DFT results

With r²SCAN+rVV10, we obtain for C18H14F4N2O2 in P-1 a modulus of rigidity of 8.0 GPa, a tensile modulus of 21.0 GPa, a negative ratio of transverse to axial strain of 0.31, a mass density of 1.66 g/cm³, a hydrostatic bulk modulus of 13.8 GPa and a universal anisotropy index (5G_V/G_R + K_V/K_R − 6) of 11.
With DFT (r2SCAN), we obtain for Mg_Ga substitutional defect at the HfN(111)/GaN(0001) heterointerface (2.85×10¹⁴/cm²) (remark: another sort of site lies lower; the cell has a built-in field; a lone dopant may differ; an idealized interface; this method failed its lab check on Si and Ge) a Schottky barrier height for electrons of 1.58 eV and a p-type Schottky barrier height of 0.77 eV.
Calculations on an Ag atom occupying an In site in a-In–O (40 at.% In and 60 at.% O) (averaged over sites) with DFT (r2SCAN) (remark: the same calculation in HSE06 failed its lab check; a learned potential made the glass) yield an acceptor ionization energy (0/-) of 0.96 eV and an ε(-/2-) − E_v of 1.65 eV.
With DFT (r2SCAN), we obtain for Hf2ZrNb in P4/mmm an average Hf Bader charge of 0.22 e, an average Zr Bader charge of 0.35 e and an average Nb Bader charge of -0.79 e.